HSE06 hybrid DFT predicts that BaInCu2 (R3m) has a cell volume (hexagonal axes, Z = 3) of 313.6 Å³.

vdW-DF-cx gives LaMg6Al2 (P4/mmm) a cell volume of 211.6 Å³ and a number of formula units Z of 1.